1. MnNiCu in I4mm: PBEsol (remark: doubtful: the cell is unstable against strain in DFT) elastic constant C11 171.1 GPa, elastic constant C12 209.9 GPa, elastic constant C13 145.4 GPa, elastic constant C33 220.7 GPa, elastic constant C44 115.7 GPa
2. TaCo5Zn4 in No. 123, same cell size and shape as TaPd5Zn4: MACE-MPA-0 (machine-learned potential) elastic constant C11 102.4 GPa, elastic constant C12 17.09 GPa, elastic constant C13 36.00 GPa, elastic constant C33 14.31 GPa, elastic constant C44 55.63 GPa
3. AuInPd2 in P4mm: MACE-MPA-0 (machine-learned potential) (remark: doubtful: the cell is unstable against strain in DFT) elastic constant C11 108.9 GPa, elastic constant C12 109.2 GPa, elastic constant C13 90.80 GPa, elastic constant C33 203.2 GPa, elastic constant C44 31.03 GPa
4. CsYSnCl6 in No. 149: SevenNet-0 (machine-learned potential) elastic constant C11 16.07 GPa, elastic constant C12 17.42 GPa, elastic constant C13 8.19 GPa, elastic constant C33 9.77 GPa, elastic constant C44 4.07 GPa
5. Fe8Sn in No. 139: PET-OMat-S (machine-learned potential) elastic constant C11 260.2 GPa, elastic constant C12 24.13 GPa, elastic constant C13 95.40 GPa, elastic constant C33 176.0 GPa, elastic constant C44 39.32 GPa
6. lillianite Pb3Bi2S6: BEEF-vdW (remark: from a calculation that gave no moduli) elastic constant C11 81.6 GPa, elastic constant C12 29.5 GPa, elastic constant C13 23.5 GPa, elastic constant C33 78.1 GPa, elastic constant C44 -1.7 GPa, elastic constant C66 25.9 GPa
7. AgAlO2 in I-42d: PBEsol+D3 elastic constant C11 173.9 GPa, elastic constant C12 127.2 GPa, elastic constant C13 114.1 GPa, elastic constant C33 123.5 GPa, elastic constant C44 -28.89 GPa
8. NaLaTi2O6 in No. 146: SevenNet-0+D3(BJ) (machine-learned potential) (remark: doubtful: the cell is unstable against strain in DFT) elastic constant C11 255.5 GPa, elastic constant C12 133.9 GPa, elastic constant C13 76.38 GPa, elastic constant C33 198.2 GPa, elastic constant C44 -38.57 GPa